Simulation summary

[r2SCAN] Nb-Rh-Pd compound Nb₂RhPd₆ [C2/m, no. 12]: absorption of a small sphere in water (400 to 700 nm) = 9.0 μm²/μm³, absorption of a small sphere in water (700 to 1350 nm) = 3.5 μm²/μm³
[r2SCAN] Y₂CN₃Br [Cmmm, no. 65]: electron density of states mass = 0.73 m_e, effective density of conduction states at 300 K = 1.6e+19 per cm³, distance to the next conduction band = 0.90 eV, hole mass = 1.5 m_e, hole density of states mass = 1.8 m_e, effective density of valence states at 300 K = 6.2e+19 per cm³